Calculated properties

crystal & space group & functional & result \\
\hline
Ni$_4$YCaSi$_4$ & P4/mmm, #123 & r2SCAN meta-GGA & elastic constant C$_{11}$ 236 GPa; elastic constant C$_{12}$ 58.9 GPa; elastic constant C$_{13}$ 90.5 GPa; elastic constant C$_{33}$ 209 GPa; elastic constant C$_{44}$ 82.8 GPa; elastic constant C$_{66}$ 53.8 GPa \\
MnZnSrF$_6$ & P312, #149 & r2SCAN+U and HSE06 & elastic constant C$_{11}$ 109 GPa; elastic constant C$_{12}$ 64.0 GPa; elastic constant C$_{13}$ 57.4 GPa; elastic constant C$_{33}$ 77.0 GPa; elastic constant C$_{44}$ 36.8 GPa; elastic constant C$_{15}$ 10.8 GPa \\
Cr$_2$MnZnO$_6$ & R3, #146 & r2SCAN+U & elastic constant C$_{11}$ 370 GPa; elastic constant C$_{12}$ 165 GPa; elastic constant C$_{13}$ 146 GPa; elastic constant C$_{33}$ 327 GPa; elastic constant C$_{44}$ 104 GPa; elastic constant C$_{14}$ 3.7 GPa \\
MnPO4·H2O & C2/c & r2SCAN+U & elastic constant C$_{46}$ 1.5 GPa \\
MnWTi & I4mm, #107 & r2SCAN meta-GGA & elastic constant C$_{11}$ 436 GPa; elastic constant C$_{12}$ 124 GPa; elastic constant C$_{13}$ 150 GPa; elastic constant C$_{33}$ 367 GPa; elastic constant C$_{44}$ 115 GPa; elastic constant C$_{66}$ 98.4 GPa \\
Pa & Fm-3m & r2SCAN meta-GGA & elastic constant C$_{11}$ 107 GPa; elastic constant C$_{12}$ 94.1 GPa; elastic constant C$_{44}$ 84.3 GPa \\
PuRb$_2$Cl$_5$ & Pnma, #62 & r2SCAN+rVV10 & elastic constant C$_{11}$ 30.6 GPa; elastic constant C$_{12}$ 16.6 GPa; elastic constant C$_{13}$ 11.9 GPa; elastic constant C$_{22}$ 48.0 GPa; elastic constant C$_{23}$ 20.4 GPa; elastic constant C$_{33}$ 32.9 GPa \\
Au$_3$Pd$_2$ & Cmcm, #63 & r2SCAN meta-GGA & elastic constant C$_{11}$ 228 GPa; elastic constant C$_{12}$ 154 GPa; elastic constant C$_{13}$ 119 GPa; elastic constant C$_{22}$ 241 GPa; elastic constant C$_{23}$ 113 GPa; elastic constant C$_{33}$ 237 GPa \\
V5Sb4 & I4/m & r2SCAN meta-GGA & elastic constant C$_{16}$ 3.9 GPa \\
brownmillerite In$_2$Sr$_2$O$_5$ & - & r2SCAN meta-GGA & elastic constant C$_{44}$ 44.3 GPa; elastic constant C$_{55}$ 44.7 GPa; elastic constant C$_{66}$ 49.0 GPa \\
HfYCa$_2$Sb$_4$ & P2/m, #10 & r2SCAN+rVV10 & elastic constant C$_{11}$ 90.9 GPa; elastic constant C$_{12}$ 30.4 GPa; elastic constant C$_{13}$ 45.1 GPa; elastic constant C$_{22}$ 91.1 GPa; elastic constant C$_{23}$ 45.1 GPa; elastic constant C$_{33}$ 78.8 GPa \\
Ca2ScNbO6 & P21/c & r2SCAN meta-GGA & elastic constant C$_{46}$ 2.0 GPa \\